Calculated properties

Compound	Space group	Theory	Result
La<sub>3</sub>Tl<sub>2</sub>Ga	P-3m1, #164	LDA	volume of the unit cell (6 atoms) 169.7 Å³
Cs<sub>2</sub>PtBi<sub>2</sub>	Cmcm, #63	r²SCAN	cell volume 839.9 Å³; number of formula units Z 4
V-phase Sc<sub>2</sub>AlSi<sub>2</sub>	-	r²SCAN	unit cell volume (Z = 2) 173.3 Å³
Cs2TaCl6	P-3m1	PBEsol	volume of the unit cell (9 atoms) 261.6 Å³